DFT results

Q: What does PET-OMat-S (machine-learned potential) give for In$_2$Al$_3$P$_4$Sb in Imm2, No. 44?
A: The cell volume V is 493.2 Å³ and the number of atoms in the cell is 20.

Q: What does r2SCAN give for magnesium molybdate in P2/c, No. 13?
A: The unit cell volume (Z = 2) is 146.4 Å³.

Task: estimate the MACE-MPA-0 (machine-learned potential) result for BaTaO$_3$ in P4/mmm, No. 123.
Answer: volume of the conventional unit cell (5 atoms) 70.66 Å³

Task: estimate the PBEsol result for chalcopyrite BeSnAs$_2$ in I-42d, No. 122.
Answer: unit cell volume 351.5 Å³ and number of formula units Z 4

Q: What does LDA give for cubic K2NaRhF6 in Fm-3m?
A: The cell volume is 543.4 Å³ and the number of atoms in the cell is 40.

Task: estimate the r2SCAN result for NbMoIr$_6$ in P-6m2, No. 187.
Answer: unit cell volume 116.8 Å³ and number of formula units Z 1

Task: estimate the SevenNet-l3i5 (machine-learned potential) result for KLaRu$_2$O$_6$ in P4/mmm, No. 123.
Answer: unit cell volume 126.6 Å³ and number of atoms in the cell 10

Q: What does PBEsol give for CoNiB2 in Amm2?
A: The cell volume (8 atoms) is 61.80 Å³.